DFT results

When a (021)-oriented MgO8Zn7 surface (Cm, monoclinic) is calculated with r2SCAN, the surface energy is 1.2 J m-2. When Cl6Cs2Cu2Hg (C2/m, monoclinic) is calculated with r²SCAN+rVV10, the electron effective mass m* is 0.30 m₀. When RbNaHgF6 (P312) is calculated with r2SCAN, the E above hull is 25 meV per atom, the cohesive energy per atom is 2.79 eV atom⁻¹, the density ρ is 4.02 g/cc and the heat of formation with spin-orbit effects included is -1.960 eV atom⁻¹. When majindeite (Mg2Mo3O8) is calculated with r2SCAN, the temperature derivative of the energy gap at 300 K is -0.67 meV/K, the band gap ZPR is -873 meV, the total bandgap shift (zero-point + thermal) at 300 K is -968 meV, the band gap shift ΔE_g at 300 K relative to 0 K is -95 meV and the average electronic permittivity ε_el is 5.50. We ran HSE06 on Ge3Ta2 (I4/mmm, tetragonal) (remark: without LO-TO splitting) and found that its ω_max(Γ) is 202 cm-1. When BaCaO6Zr2 (P4/mmm, tetragonal) (on the lattice of BaCaTi2O6) is calculated with GW (G₀W₀@HSE06), the calculated band gap is 5.7 eV. We ran PBEsol on HSE06 bands on mobile electrons in magnesium oxide (Fm-3m, cubic) and found that its multivalley density of states effective mass (300 K) is 0.36 m₀, its 300 K effective density of states of the band is 0.54 ×10¹⁹ per cm³, its modelled thermoelectric power at 1 × 10¹⁸ carriers/cm³ and 300 K is -320 uV/K, its modeled (S²σ)_max at 300 K is 8.5 μW/(cm K²), its ε_inf is 2.90 and its static dielectric constant ε_0 is 10.0. We ran r2SCAN on Fe3IrY2 (P63/mmc, hexagonal) and found that its V_zz(Y) is -1.04 ×10²¹ V/m², its (V_xx − V_yy)/V_zz at the Y site is 0.00, its V_zz(Fe) is -4.93 ×10²¹ V/m² and its (V_xx − V_yy)/V_zz at the Fe site is 0.50. We ran r2SCAN on AgBa3F7 (Cmcm, orthorhombic) and found that its E above hull is 79 meV per atom, its cohesive energy per atom is 4.93 eV atom⁻¹ and its density ρ is 5.56 g/cc. When the point defect As_Te in Nb2SiTe4 (P21/c, monoclinic) (site 4e at 0.38 0.52 0.62, in the growth that favours it most) is calculated with r²SCAN+rVV10 with HSE06 band edges, the formation energy (E_F = E_g/2) is 0.51 eV. We ran r²SCAN+rVV10 on a (010)-oriented AsCs3Se4 surface (Pnma, orthorhombic) (top layer Cs, then Se) and found that its outward shift δz of outer Cs atoms with respect to mid-slab is -0.07 Å. We ran r²SCAN+U+rVV10 on Mn2ZrF8·6H2O (C2/c, monoclinic) (remark: without LO-TO splitting) and found that its ω_max(Γ) is 3500 cm-1. We ran PET-OMAD-S (machine-learned potential) on Au2K (Imma, orthorhombic) and found that its G_H is 14.90 GPa, its aggregate Young's modulus Y (VRH) is 40.78 GPa, its Poisson's ratio from the Hill-averaged bulk and shear moduli is 0.368, its longitudinal wave velocity of the polycrystalline aggregate is 2.695 km/s, its transverse sound velocity v_t of the polycrystalline aggregate is 1.232 km/s and its Debye characteristic temperature from elastic data is 142.5 K. We ran r2SCAN on Cu2In2La (I4/mmm, tetragonal) and found that its Cu NQCC (absolute value) is 10.9 MHz, its highest pure quadrupole resonance frequency of copper is 5.46 MHz, its V_zz(In) is -8.18 ×10²¹ V/m², its (V_xx − V_yy)/V_zz at the In site is 0.00, its In NQCC (absolute value) is 153 MHz and its highest pure quadrupole resonance frequency of indium is 25.4 MHz. When In3Pu (P4/mmm, tetragonal) (+2.4% biaxial strain in the (001) plane) is calculated with HSE06 (remark: not the ground state), the calculated band gap is 0.0 eV. We ran r²SCAN+rVV10 on non-crystalline As0.31Te0.17Se0.52 (remark: a learned potential made the glass) and found that its ε_∞ is 10.4 and its static dielectric constant is 16.9. When a freestanding sheet of germanium phosphide (P-3m1, trigonal) (2 layers) is calculated with rev-vdW-DF2, the cleavage energy is 0.4 J m-2. When La substituting for Ba in Ba2AuGa3Al4 (P-4m2) (1 in 8) is calculated with r²SCAN+rVV10+SOC (remark: doubtful: it includes the strain energy of another functional's geometry), the substitutional energy is -0.7 eV. We ran r2SCAN on Ir7Rh2 (P-31m, trigonal) and found that its phonon-limited in-plane resistivity ρ_ab at 300 K is 6.873 μΩ cm, its 300 K lattice-scattering resistivity along c is 7.455 μΩ cm, its electron-phonon mass enhancement parameter λ is 0.436 and its average distance an electron travels between collisions at 300 K is 7.032 nm. We ran HSE06 on Nb2Ta (Cmmm, orthorhombic) and found that its frequency of the lowest Γ-point optical mode (negative values denote imaginary frequencies) is 78.63 cm-1. We ran r²SCAN with spin–orbit coupling on CsN9Sr (C2/c, monoclinic) and found that its valence-band spin splitting Δ_v is 0.00 meV, its linear-in-k valence-band spin-splitting parameter is 0.00 eV Å, its spin splitting of the conduction band is 0.00 meV and its conduction-band spin-splitting constant α is 0.00 eV Å. When IrSbSe (P21/c, monoclinic) is calculated with r2SCAN, the enthalpy of formation is -0.5 eV atom⁻¹. When Mo2Pd3Pt (Pmm2, orthorhombic) is calculated with r2SCAN, the shear modulus μ is 115 GPa, the tensile modulus is 299 GPa, the Poisson coefficient is 0.30, the density ρ is 13.1 g/cc, the B is 254 GPa and the universal anisotropy index A^U is 0.68. When Al2Br7K (P21/c, monoclinic) is calculated with r²SCAN+rVV10, the E above hull is 11 meV per atom, the cohesive energy per atom is 3.31 eV atom⁻¹ and the density ρ is 3.27 g/cc. We ran HSE06 on BaAg2SnSe2S2 (C2) and found that its calculated minimum vertical gap between the valence and conduction bands is 1.48 eV, its calculated E_gap with SO coupling is 1.07 eV and its calculated direct band gap with SOC is 1.48 eV. When a H_i-Ge_Y pair in C-type yttrium oxide is calculated with HSE06 (remark: some electrons of Ge_Y–H_i(-4) may be the host's own), the ε(-4/-2) − E_v is 5.50 eV and the E_c − ε(-4/-2) is 0.16 eV. We ran PET-OMat-S (machine-learned potential) on Ag2Ni3Rh (Amm2, orthorhombic) and found that its enthalpy of formation is 0.2 eV atom⁻¹. We ran LDA on CPb6Si3 (R3m, rhombohedral) and found that its density of states N(E) averaged over approximately E_F ± 0.2 eV is 0.253 states/eV per atom. When Co5RuW2 (Amm2, orthorhombic) (-3% uniaxial strain along [010]) is calculated with r2SCAN, the cell parameter a is 4.137 Å, the cell length b is 4.990 Å, the lattice parameter c is 8.997 Å, the density ρ is 13.65 g/cc, the average nearest-neighbor distance ⟨d_NN⟩ is 2.472 Å and the minimum first-shell coordination distance d_min of W is 2.495 Å. When C6H8MnN2O4S (Cmcm, orthorhombic) is calculated with r²SCAN+rVV10 shifted to the HSE06 gap, the refractive index n (λ → ∞) is 1.79, the ε_inf is 3.19, the 589 nm refractive index is 1.83, the birefringence in the long-wavelength limit is 0.131, the birefringence (λ = 589 nm) is 0.157 and the Abbe value is 25. When mobile electrons in AgI2Tl (I4/mcm, tetragonal) is calculated with HSE06 with spin–orbit coupling, the maximum power factor per unit relaxation time (PF/τ) at 300 K is 3.0 ×10¹⁰ W/(m K² s), the maximum power factor per unit relaxation time (PF/τ) at 600 K is 8.7 ×10¹⁰ W/(m K² s) and the maximum power factor per unit relaxation time (PF/τ) at 900 K is 16 ×10¹⁰ W/(m K² s). When Br8Ca2PbSr (P2/m, monoclinic) is calculated with r²SCAN+rVV10, the V_zz(Sr) is 0.90 ×10²¹ V/m², the (V_xx − V_yy)/V_zz at the Sr site is 0.86, the Sr NQCC (absolute value) is 6.61 MHz, the highest pure quadrupole resonance frequency of strontium is 1.03 MHz, the V_zz(Ca) is 0.73 ×10²¹ V/m² and the (V_xx − V_yy)/V_zz at the Ca site is 0.82.